Rb2K3NpO6 in C2/m by r²SCAN shifted to the HSE06 gap with spin–orbit coupling => onset of direct absorption at 1 per μm 3.43 eV, calculated onset above band gap 0.43 eV, onset of direct absorption at 10 per μm 4.62 eV, direct absorption at 589 nm 0.00 per μm, efficiency of an ideal solar cell 0.5 μm thick by direct absorption 2.0 %
RaAl2As2O7 in R32 by r2SCAN => electron density of states mass 5.7 m_e, effective density of conduction states at 300 K 3.4e+20 per cm³, distance to the next conduction band 0.47 eV, hole mass 5.7 m_e, hole density of states mass 17 m_e, effective density of valence states at 300 K 1.8e+21 per cm³
Ni2AuIn in I-4m2 by r2SCAN => mean interband ε2 from 800 to 2500 nm 37
Na4Cd2Si3O10 in C2/c by r2SCAN => elastic constant (C44) 40.8 GPa, elastic constant (C55) 27.8 GPa, elastic constant (C66) 29.7 GPa, elastic constant (C15) -3.5 GPa, elastic constant (C25) -6.7 GPa, elastic constant (C35) -5.3 GPa
BiVWO7 in P-1 by r²SCAN+rVV10 => magnetic moment 0.00 μB per atom
GeSb4STe6 in P-3m1 by LDA => calculated smallest direct gap 0.219 eV
trigonal Tm2O2S(0001)/cubic ZrO2(111) heterojunction by r²SCAN+rVV10 with HSE06 band edges (remark: 4f levels left out) => valence offset (film less substrate) 0.99 eV, conduction offset (film less substrate) 0.13 eV
Mg5Se3STe in Cm by PET-OMAD-S (machine-learned potential) => volume 20.8 Å³ per atom
chiolite-type Na5Cr3F14 by HSE06 => sizes of the largest moments within atomic spheres (Cr) 2.42 μB
Ta4FeZn in P4/mcc by r2SCAN => magnetic moment 0.00 μB per atom
BaSn2Te3(110) surface in Pmc2_1, 12.3 Å thick film by HSE06 => surface electron affinity 3.98 eV
Li3SmSb2 in P-3m1 by r2SCAN => interband ε2 (3 eV) 11, interband ε2 (5 eV) 11
Cs3CeAc2Te6 in C2/m by HSE06 => calculated least direct gap 2.69 eV
ordered CaSn0.5Ge0.5 in Amm2 by r2SCAN => electrons per atom (filled shells, Sn 5s) 1.6, band centre from the Fermi level (filled shells, Sn 5s) -7.71 eV, electrons per atom (filled shells, Sn 5p) 3.5, band centre from the Fermi level (filled shells, Sn 5p) -2.51 eV, electrons per atom (filled shells, Ge 4s) 1.6, band centre from the Fermi level (filled shells, Ge 4s) -8.57 eV
YTaO4(−111) with a Ni(001) overlayer by r²SCAN+rVV10 => spacing 1.86 Å
In4SnSb4 in I4/m by r²SCAN+rVV10 => volume 27.8 Å³ per atom
CdRhF6 in R-3 by r2SCAN => largest spin moment on one atom 0.645 μB
Li3NbO4 in P2/c, C on O's site, site 4g at 0.27 0.39 0.5, in the growth that favours it most by r²SCAN with HSE06 band edges (remark: further charges may be stable) => formation energy with Fermi level at valence band top (charge 0) 4.91 eV, formation energy with Fermi level at valence band top (charge -1) 7.74 eV
LaIrGe in I4_1md by r2SCAN => resistivity from phonons at 300 K (in the basal plane) 82.30 μΩ cm, resistivity from phonons at 300 K (along c) 82.65 μΩ cm, electron-phonon coupling constant λ 0.347, electrons' mean free path at 300 K 4.886 nm
V3W3Mo2 in Immm by PET-OMat-S (machine-learned potential) => shear modulus (Hill average) 79.34 GPa, Young's modulus (Hill average) 214.6 GPa, Poisson's ratio (Hill average) 0.353, longitudinal speed of sound in a polycrystal 5.293 km/s, transverse speed of sound in a polycrystal 2.526 km/s, elastic Debye temperature 343.2 K
melt-quenched amorphous Sc0.4O0.6, niobium atom occupying a scandium site (Nb_{Sc}) by HSE06 (remark: this method missed its lab check; a learned potential made the glass) => standard deviation over sites of the vertical level above valence band (charge +2 to +1) 0.14 eV, standard deviation over sites of the vertical level above valence band (charge +1 to +2) 0.10 eV, standard deviation over sites of the vertical level above valence band (charge +1 to 0) 0.07 eV, standard deviation over sites of the vertical level above valence band (charge 0 to +1) 0.19 eV
Ca3IrGa3Ge2 in P-62m by r2SCAN => field gradient Vzz (Ca) -0.78 ×10²¹ V/m², field gradient's asymmetry (Ca) 0.03, quadrupole coupling size (Ca) 0.767 MHz, highest NQR line (Ca) 0.164 MHz, field gradient Vzz (Ga) -7.41 ×10²¹ V/m², field gradient's asymmetry (Ga) 0.36
C14H18N2O3S in P-1 by r²SCAN+rVV10 => electron mass (at 5° from [110]) 2.9 m_e, electron mass (at 2° from [1−10]) 44 m_e
BiAsO4 (bismuth arsenate) in Pmn2_1 by r2SCAN => electron density of states mass 1.6 m_e, effective density of conduction states at 300 K 5.1e+19 per cm³, distance to the next conduction band 0.22 eV, hole mass 0.89 m_e, hole density of states mass 1.7 m_e, effective density of valence states at 300 K 5.7e+19 per cm³